Calculated properties

formula; symmetry; functional; remark; result
palladium telluride (PdTe); P4_2/mmc, No. 131; SevenNet-0 (machine-learned potential); doubtful: it relaxed to a cell whose proportions differ from the given one's by over 8%; "unit cell volume (Z = 2) 105.1 Å³; volume per atom 26.28 Å³"
potassium calcium iodide (KCaI3); Cmcm, No. 63; r2SCAN+rVV10; -; "unit cell volume 788.6 Å³; number of atoms in the cell 20"
ilmenite-type MgGeO3; R-3; SevenNet-0 (machine-learned potential); -; "unit-cell volume (hexagonal axes) 303.1 Å³; number of atoms in the cell 30; volume per atom 10.10 Å³"
V5O12; C2; GGA-PBE; -; "unit cell volume 492.5 Å³; number of formula units Z 2"
AuAgIn intermetallic; P6_3/mmc, No. 194; MACE-MPA-0 (machine-learned potential); -; "unit cell volume 118.1 Å³; number of atoms in the cell 6"
potassium molybdenum phosphide (KMo2P2); I4/mmm, No. 139; GGA-PBE; -; unit-cell volume (Z = 2) 213.1 Å³
inverse spinel NiAl2O4; Imma, No. 74; r2SCAN+U+rVV10; -; "conventional cell volume 258.7 Å³; number of atoms in the cell 28"
PbSiO4; C2221; r²SCAN; -; "unit cell volume 357.8 Å³; number of atoms in the cell 24"
tantalum niobium silicide (TaNbSi2); R-3m, No. 166; PET-OMAD-S (machine-learned potential); -; "unit-cell volume (hexagonal axes) 199.0 Å³; number of atoms in the cell 12; volume per atom 16.59 Å³"
InB5N3P3; P3m1, No. 156; rev-vdW-DF2; -; "cell volume V (12 atoms) 140.7 Å³; volume per atom 11.72 Å³"
AsGaS2Te; Imm2, No. 44; GGA-PBEsol; -; unit-cell volume (20 atoms) 526.8 Å³
GeTiSe4; Cmmm; SevenNet-0 (machine-learned potential); -; "unit cell volume (Z = 2) 289.4 Å³; volume per atom 24.12 Å³"
magnesium hafnium titanium oxide (Mg4HfTiO8); P222_1, No. 17; GGA-PBEsol; -; "conventional cell volume 312.4 Å³; number of atoms in the cell 28; volume per atom 11.16 Å³"
cerium iridium iodide (Ce3IrI3); I4_132, No. 214; r²SCAN; -; "unit cell volume (Z = 8) 1996 Å³; volume per atom 35.65 Å³"
zirconium nitride (Zr3N); R-3c, No. 167; r²SCAN; -; "unit cell volume (hexagonal axes) 438.0 Å³; number of formula units Z 6"
iridium tungsten selenide (IrW7Se16); Amm2, No. 38; r2SCAN+rVV10; -; cell volume V (48 atoms) 997.4 Å³